Computed values

According to HSE, K2LiYF6 (space group Fm-3m) has an optical permittivity ε_opt of 2.00, a lowest optical phonon frequency at Γ of -59 cm-1 and a highest zone-centre vibrational frequency including the LO shift of 505 cm-1.
At the r²SCAN level, rhombohedral Hf₂PbRaS₆ (space group R3, #146) shows an optical permittivity ε_opt of 8.60.